Cu₉Ag in Pmmm, orthorhombic; DFT-r2SCAN; reflectance at 450 nm: 58 %; reflectance at 550 nm: 67 %; reflectance at 633 nm: 72 %; reflectance at 650 nm: 74 %
hexagonal LiO in P6₃/mmc, hexagonal, (112̄0) plane strained biaxially by +2%; HSE06+BSE; E_b^exc of the direct-exciton ground state: 2.561 eV
thiospinel CuTi₂S₄ in Fd3̄m, cubic; DFT-r2SCAN; Im ε_inter at ħω = 0.5 eV: 9.2; Im ε_inter at ħω = 0.75 eV: 9.0; Im ε_inter at ħω = 1 eV: 8.9; Im ε_inter at ħω = 1.25 eV: 8.9; Im ε_inter at ħω = 1.5 eV: 9.4; Im ε_inter at ħω = 2 eV: 9.4
Zr₄IrPd in Cmmm, orthorhombic; DFT-r2SCAN; ρλ figure of merit along the worst transport axis: 16.2 ×10⁻¹⁶ Ω m²
Ni₅PdCu₂ in I4/mmm, tetragonal; MGGAC; magnetization M: 0.48 μB/atom
Cu₂HgGeTeS₃ in Cm, monoclinic; DFT-r2SCAN; ⟨ω_ph⟩: 168 cm^-1; Debye temperature from the first moment of the phonon density of states: 322 K; widest phononic band gap: 41 cm^-1; ZPVE: 31.2 meV per atom; isochoric specific heat capacity (298 K): 0.298 J/(g K)
Mg₂ZrS₄ in Cmcm, orthorhombic; DFT-r2SCAN; single-crystal elastic constant C11: 204 GPa; single-crystal elastic constant C12: 39.0 GPa; single-crystal elastic constant C13: 49.2 GPa; single-crystal elastic constant C22: 131 GPa; single-crystal elastic constant C23: 47.6 GPa; single-crystal elastic constant C33: 128 GPa
Mn₂Ir₂Co₂GaSi in P4̄m2, tetragonal; DFT (LDA); cell volume per atom: 12.0 Å³ per atom
Hg₃Ga₂O₆ in R3̄c, rhombohedral; DFT-HSE06; cell volume per atom: 19.2 Å³ per atom
LaRhPt₄ in Cmmm, orthorhombic; DFT-r2SCAN; single-crystal elastic constant C11: 288 GPa; single-crystal elastic constant C12: 144 GPa; single-crystal elastic constant C13: 131 GPa; single-crystal elastic constant C22: 284 GPa; single-crystal elastic constant C23: 129 GPa; single-crystal elastic constant C33: 376 GPa
Ba₆NiPd₂ in C2/m, monoclinic; r2SCAN+rVV10; average Bader charge of Ba: 0.78 e; average Bader charge of Ni: -1.50 e; average Bader charge of Pd: -1.60 e
Ruddlesden-Popper Sr2TiO4 in I4/mmm; BEEF-vdW; ΔE_f: -3.11 eV atom⁻¹ [expt.: formation enthalpy -2287.4 kJ/mol (298 K)]
Ru₂InSn in Fm3̄m, cubic; DFT-r2SCAN; cell volume per atom: 16.3 Å³ per atom
Ti₂Co₄Al₃ in P3̄m1, trigonal; DFT-r2SCAN; ΔE_f: -0.50 eV atom⁻¹
NaLi2AcP2 in P-3m1, -4.5% biaxial strain in the (0001) plane, other dimensions held; DFT-PBEsol (remark: doubtful); ε(0): 23.9
CaYPd₆ in P4/mmm, tetragonal; DFT-r2SCAN; lattice parameter a: 4.099 Å; lattice parameter c: 8.172 Å